Computed values

- Gd2AlGe6 (C2/m, No. 12): r2SCAN meta-GGA occupation n_5d per Gd atom 2.2, occupied Gd 5d band center relative to the Fermi level -3.03 eV, occupation n_4f per Gd atom 7.1, occupied Gd 4f band center relative to the Fermi level -5.71 eV, occupation n_3p per Al atom 2.0, occupied Al 3p band center relative to the Fermi level -5.24 eV
- C16H22N8NiO10 (P-1, No. 2): r2SCAN+rVV10 electric field gradient V_zz at Ni 1.69 ×10²¹ V/m², asymmetry parameter η of the Ni EFG tensor 0.36, Ni NQCC (absolute value) 6.61 MHz, Ni NQR frequency ν_NQR (highest line) 3.38 MHz
- filled skutterudite Co4GaSb12: r2SCAN meta-GGA elastic stiffness C11 192 GPa, elastic stiffness C12 40.7 GPa, elastic stiffness C44 47.3 GPa
- K3SbCl7 (Cm, No. 8): r2SCAN+rVV10 b-axis electron effective mass 10 m_e, effective electron mass at 6° to the a direction 15 m_e, electron effective mass along a direction 6° from the reciprocal axis c* 20 m_e
- NiAg2Mn2O6 (R-3): PBEsol+DMFT (remark: not the ground state) highest long-lived on-site d-electron moment in the paramagnetic (PM) phase 2.952 μ_B, largest instantaneous d-shell magnetic moment 3.134 μ_B
- antifluorite Li2S: r2SCAN meta-GGA bulk modulus 42 GPa; vs experiment: bulk modulus = 52 GPa
- Zr6PtGa (Pm-3, No. 200): r2SCAN meta-GGA saturation magnetisation μ_0M_s 0.035 T, spin polarisation P(E_F) -3 %
- LiRuBi2O6 (R3, No. 146): SCAN+rVV10 (remark: not the ground state) calculated largest E_g near the Fermi energy 0.504 eV, calculated energy of the lowest unoccupied state relative to the highest occupied state 0.504 eV
- Fr3LaSb2O6 (P-3m1): r2SCAN meta-GGA mean atomic volume 24.5 Å³ per atom
- Th3P4 (I-43d): r2SCAN meta-GGA electron density-of-states effective mass 0.53 m_e, effective density of states in the conduction band at 300 K 9.6e+18 per cm³, splitting between the lowest and second-lowest conduction bands 0.00 eV, hole effective mass 0.80 m_e, m_h* (DOS) 6.7 m_e, effective valence band density of states (300 K) 4.3e+20 per cm³
- AuAsOSe (P2_1, No. 4): r2SCAN meta-GGA occupation n_5d per Au atom 9.6, Au 5d-band center vs. VBM (occupied states) -2.67 eV, occupation n_4s per As atom 1.5, As 4s-band center vs. VBM (occupied states) -8.86 eV, occupation n_4p per As atom 2.0, As 4p-band center vs. VBM (occupied states) -4.21 eV
- SrIr2Sb2 (C2/m, No. 12): r2SCAN meta-GGA volume-normalized absorption cross section of a small nanosphere in water (400–700 nm) 16 μm²/μm³, volume-normalized absorption cross section of a small nanosphere in water (700–1350 nm) 8.0 μm²/μm³
- Sr3FeScO6 (R-3c, No. 167): HSE06 hybrid DFT calculated lowest direct bandgap 3.42 eV
- TaPdS2 (P-6m2, No. 187): HSE06 hybrid DFT softest optical mode frequency at q = 0 (negative if unstable) 85.00 cm^-1
- Mg7NiO8 (P4/mmm, No. 123): r2SCAN+U Mg RMS displacement per axis at 0 K 0.047 Å, Ni RMS displacement per axis at 0 K 0.037 Å, O RMS displacement per axis at 0 K 0.051 Å
- In2Bi (Cmcm): r2SCAN+rVV10 5s-projected local density of states at the Fermi level per eV per indium atom 0.084, 5p-projected local density of states at the Fermi level per eV per indium atom 0.34, 6s-projected local density of states at the Fermi level per eV per bismuth atom 0.034, 6p-projected local density of states at the Fermi level per eV per bismuth atom 0.42
- YPd8Ga4 (I4/mmm, No. 139): r2SCAN meta-GGA average volume of yttrium atoms by Bader partitioning 14.7 Å^3, average volume of palladium atoms by Bader partitioning 17.7 Å^3, average volume of gallium atoms by Bader partitioning 12.2 Å^3
- CeRuB2 (Pnma, No. 62): r2SCAN meta-GGA product of resistivity and electron mean free path along the least favourable axis 143 ×10⁻¹⁶ Ω m²
- Rh3PdAl4 (P4/mmm, No. 123): r2SCAN meta-GGA electric field gradient V_zz at Pd 0.68 ×10²¹ V/m², asymmetry parameter η of the Pd EFG tensor 0.00, Pd NQCC (absolute value) 10.9 MHz, Pd NQR frequency ν_NQR (highest line) 3.26 MHz
- ScVF7 (Cmcm): r2SCAN+U AFM ordering temperature (T_N) 1.9 K, T_MF 4.6 K, Weiss temperature -4.6 K, bandwidth of the spin-wave dispersion 2.4 meV, maximum magnon velocity 1.5 km/s
- largely disordered PtTl electrode on hafnium oxide, with 2 interfacial O atoms per nm²: r2SCAN with HSE06 band edges (remark: a learned potential made the glass; doubtful) hole barrier height 2.671 eV
- Cs2AgAuTiS4 (C222, No. 21), under 2 GPa: HISS+SOC calculated VBM–CBM gap 2.30 eV
- Gd3TaO7 (C2221): DFT (PBEsol) lattice parameter a 7.539 Å, lattice parameter b 10.56 Å, lattice constant c 7.485 Å
- Rh2(TeO3)3 (P6_3/m, No. 176): r2SCAN meta-GGA bulk modulus 35 GPa